First-principles data

Formula  Symmetry  Method  Remark  Magnetic moment [μB/formula unit]
Ba2MgTe3  Pnma, no. 62  r²SCAN  -  0.00
BaRu4B4  P42/n, no. 86  r²SCAN  -  0.00
Ba24Sb7(BO3)8F  Cm, no. 8  HSEsol  -  0.00
cupric oxide  I4/mmm, no. 139  r²SCAN  -  0.00
Mn2CuGa  F-43m  MVS  -  0.30
RbSnF3  R3m  r²SCAN  -  0.00
CaTiVCoCu  P-3m1, no. 164  r²SCAN  the magnetic order is undecided  0.83
MnRu2Al3  P4/mmm  WC  other calculations of this phase find no net moment  2.54
Co3Ag2Ni  C2/m  BEEF-vdW  another spin order may be lower  5.55
HfTa2CAs  Cmcm, no. 63  r²SCAN  -  0.00
Fe2Co3Ge  P-3m1  r²SCAN  -  10.97
CsRbNiO2  Cmcm, no. 63  LDA  another spin order may be lower  2.0